First-principles data

Within r²SCAN+rVV10, Ge2SiS6 (space group C2/c) is found to have a hydrogenic donor binding energy of 213.9 meV, an orbit radius of a donor electron in the hydrogenic model of 4.2 Å and a total (electronic + ionic) dielectric constant ε0 for screening of a point charge of 8.1.